DFT results

Task: estimate the DFT-r2SCAN result for rhombohedral KBe2BO3F2 (space group R-3c, no. 167) (300 K).
Answer: cubic forces at classical thermal displacements percent of harmonic 14

Q: What does DFT-r2SCAN give for Cu2CdSiSe2S2 (space group C2)?
A: The vibrational free energy (50 K) is 35 meV/atom, the vibrational free energy (100 K) is 31 meV/atom, the vibrational free energy (200 K) is 11 meV/atom, the vibrational free energy (298 K) is -19 meV/atom, the vibrational free energy (600 K) is -152 meV/atom and the vibrational free energy (1000 K) is -388 meV/atom.